First-principles data

rhombohedral NiTi$_{3}$S$_{6}$ [R$\bar{3}$] by DFT (r2SCAN) => one-dimensional r.m.s. amplitude of vibration of nickel atoms at 298 K 0.095 Å, one-dimensional r.m.s. amplitude of vibration of titanium atoms at 298 K 0.086 Å, one-dimensional r.m.s. amplitude of vibration of sulfur atoms at 298 K 0.077 Å
tetragonal HgBeSe$_{2}$ [I$\bar{4}$2d] by DFT (r2SCAN) => one-dimensional r.m.s. amplitude of vibration of mercury atoms at 298 K 0.144 Å, one-dimensional r.m.s. amplitude of vibration of beryllium atoms at 298 K 0.107 Å, one-dimensional r.m.s. amplitude of vibration of selenium atoms at 298 K 0.098 Å
Ca2SnVO6 [P21/c] by r2SCAN+U => one-dimensional r.m.s. amplitude of vibration of calcium atoms at 298 K 0.081 Å, one-dimensional r.m.s. amplitude of vibration of tin atoms at 298 K 0.054 Å, one-dimensional r.m.s. amplitude of vibration of vanadium atoms at 298 K 0.058 Å, one-dimensional r.m.s. amplitude of vibration of oxygen atoms at 298 K 0.079 Å
monoclinic Mg$_{2}$MnSc$_{2}$S$_{6}$ [C2/m] by DFT (r2SCAN) => one-dimensional r.m.s. amplitude of vibration of magnesium atoms at 298 K 0.100 Å, one-dimensional r.m.s. amplitude of vibration of manganese atoms at 298 K 0.115 Å, one-dimensional r.m.s. amplitude of vibration of scandium atoms at 298 K 0.087 Å, one-dimensional r.m.s. amplitude of vibration of sulfur atoms at 298 K 0.085 Å
matlockite-type lead fluorobromide by DFT (r2SCAN) => one-dimensional r.m.s. amplitude of vibration of lead atoms at 298 K 0.136 Å, one-dimensional r.m.s. amplitude of vibration of bromine atoms at 298 K 0.127 Å, one-dimensional r.m.s. amplitude of vibration of fluorine atoms at 298 K 0.127 Å
rhombohedral ordered BaTe$_{0.5}$Se$_{0.5}$ [R$\bar{3}$m] by r2SCAN+rVV10 => one-dimensional r.m.s. amplitude of vibration of barium atoms at 298 K 0.109 Å, one-dimensional r.m.s. amplitude of vibration of tellurium atoms at 298 K 0.110 Å, one-dimensional r.m.s. amplitude of vibration of selenium atoms at 298 K 0.112 Å
Sr6InCr(BO3)6 [R-3] by r2SCAN+U => one-dimensional r.m.s. amplitude of vibration of strontium atoms at 298 K 0.081 Å, one-dimensional r.m.s. amplitude of vibration of indium atoms at 298 K 0.068 Å, one-dimensional r.m.s. amplitude of vibration of chromium atoms at 298 K 0.063 Å, one-dimensional r.m.s. amplitude of vibration of boron atoms at 298 K 0.074 Å, one-dimensional r.m.s. amplitude of vibration of oxygen atoms at 298 K 0.087 Å
triclinic BiMgMnO$_{6}$ [P$\bar{1}$] by DFT (r2SCAN) => one-dimensional r.m.s. amplitude of vibration of bismuth atoms at 298 K 0.077 Å, one-dimensional r.m.s. amplitude of vibration of magnesium atoms at 298 K 0.092 Å, one-dimensional r.m.s. amplitude of vibration of manganese atoms at 298 K 0.067 Å, one-dimensional r.m.s. amplitude of vibration of oxygen atoms at 298 K 0.087 Å